DFT results

PBEsol+DMFT gives Ba₂CaRuO₆ (#87) (remark: not the ground state) a largest lasting moment of a d shell in the paramagnet of 1.407 μB, a largest instantaneous moment of a d shell of 2.089 μB and a mass enhancement of the quasiparticles of 2.188.
PBEsol+DMFT gives β-TiBr₃ (#193) (at p = 1 GPa) a largest lasting moment of a d shell in the paramagnet of 0.498 μB, a largest instantaneous moment of a d shell of 1.447 μB and a mass enhancement of the quasiparticles of 1.517.